DFT results

orthorhombic vanadium rhenium carbide (V₂ReC) (Cmcm) / r²SCAN / cell volume V (Z = 4): 184.8 Å³